{"formula": "K4(O2)6Br", "sg": "Im-3", "xc": "r2SCAN meta-GGA", "average atomic basin volume of potassium from Bader analysis [Å3]": 20.8, "average atomic basin volume of bromine from Bader analysis [Å3]": 47.0, "average atomic basin volume of oxygen from Bader analysis [Å3]": 13.8}
{"formula": "La3O3S", "sg": "R-3", "xc": "r2SCAN meta-GGA", "linear strain along a (%) per 1% increase in volume": 0.29, "percentage change in lattice constant c for a volume change of 1%": 0.42}
{"formula": "Cu2PdAlSe4", "sg": "I-42m", "xc": "r2SCAN meta-GGA", "lightness in the CIE L*a*b* color space": 55, "a* (CIELAB colour)": 45, "CIE 1976 b* coordinate": 39, "colour coordinate C* (CIELAB)": 60}
{"formula": "Zr3Rh4Zn", "sg": "R-3m", "xc": "r2SCAN meta-GGA", "ρλ product along the least favorable axis [×10⁻¹⁶ Ω m²]": 11.3}
{"formula": "K5PdAuO2", "sg": "P4/mmm", "xc": "r²SCAN+rVV10", "DOS effective mass m_d* of the conduction band [m0]": 1.3, "effective conduction band density of states (300 K) [cm⁻³]": 3.7e+19, "energy separation to the next conduction band [eV]": 0.26, "hole effective mass [m0]": 9.9, "DOS effective mass m*_DOS (holes) [m0]": 17, "effective density of states for holes at room temperature [cm⁻³]": 1.7e+21}
{"formula": "Fr2Se2O5", "sg": "Cm", "xc": "r²SCAN+rVV10 shifted to the HSE06 gap", "589 nm index of refraction with vibration direction nearly normal to (001)": 1.73, "index of refraction at 5° to the a-axis for a wavelength of 589 nm": 1.83, "refractive index n_b at 589 nm": 1.87}
{"formula": "C12H10CdN2O4", "sg": "I4122", "xc": "r²SCAN+rVV10", "energy spacing of the two uppermost valence bands [eV]": 0.08}
{"formula": "MnZr4S8", "sg": "F-43m", "xc": "r2SCAN meta-GGA", "Drude plasma frequency [eV]": 2.24, "root-mean-square Fermi velocity [×10⁵ m/s]": 2.91, "ρλ [×10⁻¹⁶ Ω m²]": 31.1}